crystal & symmetry & method & result \\
\hline
WRu2 & I41/amd & DFT-r2SCAN & unit cell volume 343.9 Å³; number of atoms in the cell 24 \\
SnZrO$_3$ & Amm2, orthorhombic & PET-OMat-S (machine-learned potential) & conventional cell volume (Z = 2) 149.1 Å³ \\
YAs15O24 & Pm & DFT-r2SCAN & cell volume V (40 atoms) 697.2 Å³ \\
Rh$_3$Sn & Pm$\bar{3}$m, cubic & DFT-r2SCAN & unit cell volume 60.40 Å³; number of formula units Z 1 \\
InAlSe2 & P-1 & DFT-r2SCAN & unit cell volume 224.9 Å³; number of formula units Z 2 \\
K2Li2HfSe4 & C2/m & DFT-PBEsol & volume of the unit cell 423.2 Å³; number of atoms in the cell 18 \\
DyTiFe5Co6 & Imm2 & DFT-PBE & unit cell volume 329.9 Å³; number of atoms in the cell 26 \\
GeO$_2$ (germanium dioxide) & P6$_4$22, hexagonal & DFT-PBE & unit cell volume 151.5 Å³; number of formula units Z 3 \\